We ran r2SCAN+rVV10 on Na<sub>3</sub>CdSbSe<sub>4</sub> in P2<sub>1</sub>/c and found that its hole mass 11° off the c-axis is 0.90 m_0, its hole effective mass m<sub>h</sub>* at 11° from the (100) normal is 2.3 m_0 and its effective mass of holes in the b direction is 5.0 m_0.
We ran r2SCAN+U on Na<sub>2</sub>AlCrO<sub>4</sub> in P2/m and found that its average Bader volume of Na is 7.4 Å³, its average Bader volume of Al is 3.3 Å³, its average Bader volume of Cr is 7.8 Å³ and its average Bader volume of O is 13.1 Å³.
We ran r2SCAN on Sr<sub>3</sub>CaIr<sub>2</sub>O<sub>9</sub> in P2<sub>1</sub>/c (300 K) and found that its 50% thermal conductivity accumulation frequency at 100 nm grain size is 54 cm⁻¹ and its 90% thermal conductivity accumulation frequency at 100 nm grain size is 124 cm⁻¹.
We ran r2SCAN+rVV10 on amorphous Zn46In26Zr15Ga13 oxide (remark: a learned potential made the glass) and found that its Cahill-Watson-Pohl minimum thermal conductivity at room temperature is 0.95 W/m-K, its high-temperature amorphous limit of thermal conductivity (Cahill–Pohl) is 1.1 W/m-K, its longitudinal sound velocity is 5.18 km/s and its transverse acoustic velocity is 2.60 km/s.
We ran r2SCAN on a hole trapped by its own lattice distortion in InGa<sub>7</sub>As<sub>8</sub> in F-43m (remark: no self-trapped carrier was found) and found that its self-trapping energy is 0.00 eV.
When n-type carriers in ZnGaAsS in R3m is calculated with HSE06+SOC, the Seebeck coefficient S at T = 600 K and doping concentration 1e+18 cm⁻³ is -336 uV/K, the Seebeck coefficient S at T = 600 K and doping concentration 1e+19 cm⁻³ is -158 uV/K and the Seebeck coefficient S at T = 600 K and doping concentration 1e+20 cm⁻³ is -81 uV/K.
When vanadium-gallium (V<sub>3</sub>Ga) in P4/mmm is calculated with r2SCAN, the absorption cross section per particle volume (C<sub>abs</sub>/V) for a small sphere immersed in water, 400 to 700 nm is 11 μm²/μm³ and the absorption cross section per particle volume (C<sub>abs</sub>/V) for a small sphere immersed in water, 700 to 1350 nm is 3.5 μm²/μm³.
When AgAu<sub>2</sub>Zn<sub>8</sub> in Immm is calculated with r2SCAN, the electric field gradient (EFG) V<sub>zz</sub> at silver nuclei is 3.31 ×10²¹ V/m² and the asymmetry parameter of the electric field gradient at Ag is 0.39.
When Li<sub>3</sub>NpO<sub>4</sub> in I4/mmm is calculated with r2SCAN, the energy separation to the next valence band of the same spin is 0.50 eV.
We ran r2SCAN+rVV10 on Ru<sub>11</sub>Si<sub>5</sub> in Pm-3m (at the lattice parameters of Fe<sub>11</sub>Si<sub>5</sub>) and found that its calculated electronic band gap is 0.00 eV.
When KFeCr<sub>2</sub>O<sub>8</sub> in C2/m is calculated with r2SCAN+U, the energy above hull (E<sub>hull</sub>) is 0.0 meV atom⁻¹ and the theoretical density is 2.99 g cm⁻³.
We ran BEEF-vdW on AuIn<sub>2</sub> in Fm-3m and found that its enthalpy of formation is -0.18 eV/atom. In the lab, AuIn2 (Fm-3m) shows a formation enthalpy of -18 kcal/mol (298.15 K).
When P63/mmc Mg(10-11) on Fddd BaAu2P4(011) is calculated with r2SCAN+rVV10, the minimum interfacial distance is 2.55 Å and the interface dipole potential step ΔV is -0.792 eV.
We ran HSE06 on sulvanite-type Cu<sub>3</sub>NbTe<sub>4</sub> and found that its calculated electronic band gap is 1.52 eV.
When Rh<sub>7</sub>SnBi<sub>2</sub>Te<sub>2</sub> in C2/m is calculated with r2SCAN, the Rh 4d projected DOS at the Fermi level (states/eV per Rh atom) is 0.62, the Sn 5s projected DOS at the Fermi level (states/eV per Sn atom) is 0.078, the Sn 5p projected DOS at the Fermi level (states/eV per Sn atom) is 0.12, the Bi 6s projected DOS at the Fermi level (states/eV per Bi atom) is 0.053, the Bi 6p projected DOS at the Fermi level (states/eV per Bi atom) is 0.38 and the Te 5s projected DOS at the Fermi level (states/eV per Te atom) is 0.020.
We ran r2SCAN with HSE06 band edges on an Al<sub>Sn</sub> center in MgSn(BO<sub>3</sub>)<sub>2</sub> in R-3 (defect formation energy minimized over growth conditions) (remark: further charges may be stable) and found that its formation energy E<sub>f</sub> of the defect with charge -1 for a Fermi level at the top of the valence band is 3.44 eV.
When CoNiPd2 in P4/mmm is calculated with r2SCAN, the enthalpy of formation is 0.05 eV/atom.
When Er<sub>5</sub>Au<sub>2</sub>Sb(1 1 0) in I4/mcm (top layer a half-occupied layer of Er, then Er<sub>2</sub>Sb<sub>2</sub> and, on the other side, top layer a half-occupied layer of Er, then Au) is calculated with r2SCAN, the γ<sub>avg</sub> is 1.26 J/m2 and the isotropic part of the mean tensile surface stress is 0.9 N/m.
When Sc<sub>6</sub>Ru<sub>7</sub>Ga<sub>16</sub> in Fm-3m is calculated with r2SCAN, the average Bader volume of Sc is 11.9 Å³, the average Bader volume of Ru is 20.1 Å³ and the average Bader volume of Ga is 16.0 Å³.
We ran HSE06 on BaNiS<sub>2</sub> in P4/nmm and found that its electron effective mass along the lightest direction is 0.90 m_0, its maximum electron effective mass m*<sub>e</sub>,max over all directions is 1.6 m_0, its electron density-of-states effective mass is 2.4 m_0, its CB effective density of states at room temperature is 9.6e+19 per cm³, its hole effective mass m<sub>h</sub>* is 0.48 m_0 and its smallest eigenvalue of the hole effective mass tensor is 0.32 m_0.
When TiVMo<sub>3</sub> in Cmcm is calculated with r2SCAN, the average volume per atom is 15.1 Å^3/atom.
When Ti3Mn2Ga3 in P-62m is calculated with r2SCAN, the Re ε<sub>r</sub> at 633 nm wavelength is -2.6 and the imaginary part of the relative permittivity at 633 nm is 22.
We ran r2SCAN on a neutral V<sub>Mn</sub> center in La<sub>2</sub>CuMnSe<sub>5</sub> in Cmc2<sub>1</sub> (Mn-rich growth conditions) and found that its unrelaxed defect formation energy is 3.11 eV and its ΔM<sub>tot</sub> is -6.4 μB.
When V2Zn in Fmmm is calculated with r2SCAN, the mean Bader charge on vanadium atoms is 0.27 e and the mean Bader charge on zinc atoms is -0.55 e.